Calculated properties

Q: What does HSE06 give for Pb_{Bi} in Bi₂Te₃ (bismuth(III) telluride) (No. 12) (site multiplicity 4, Wyckoff letter i, coordinates 0.23, 0, 0.69)?
A: The (-/+) charge transition level above the VBM is 0.36 eV and the (-/+) charge transition level below the CBM is 0.18 eV.

Task: estimate the r2SCAN result for K2 O6 Sb1 Ta1 (No. 225) (temperature: 300).
Answer: κ_L,c(300 K) from DFT (r2SCAN) + phonon BTE 18.95 W/m-K

Q: What does r2SCAN give for bismuth scandium tungsten oxide (BiScWO₆) (No. 163)?
A: The C11 is 277 GPa, the C12 is 128 GPa, the C13 is 95.8 GPa, the C33 is 157 GPa, the C44 is 72.5 GPa and the C15 is 19.4 GPa.

Task: estimate the r2SCAN result for calcium scandium aluminum selenide (Ca₂ScAlSe₅) (No. 36).
Answer: incompressibility 45 GPa

Task: estimate the r2SCAN result for arsenopyrite-type iridium dinitride.
Answer: total (electronic + ionic) dielectric constant 17.2

Q: What does r²SCAN+U shifted to the HSE06 gap give for orthorhombic WO2 (Pnma)?
A: The n (E ∥ a, λ = 589 nm) is 4.17, the b-axis refractive index at 589 nm is 4.03 and the n_c(589 nm) is 2.85.

Task: estimate the vdW-DF-cx result for Mn₃O₄ (trimanganese tetroxide) (No. 141) (remark: in its own antiferromagnetic order).
Answer: net spin moment 0.00 μB per atom
In experiments on it, the saturation moment per atom is 0.264 μB (body-centred tetragonal, 0 K).

Q: What does r²SCAN shifted to the HSE06 gap give for sodium yttrium protactinium sulfide (Na₃Y₃PaS₈) (No. 166)?
A: The calculated optical absorption onset relative to E_g is 0.12 eV, the direct optical absorption onset E_onset at 10 μm⁻¹ is 4.61 eV, the α_dir(589 nm) is 2.4 per μm and the ideal solar cell efficiency η (thickness L = 0.5 μm, direct absorption) is 19.4 %.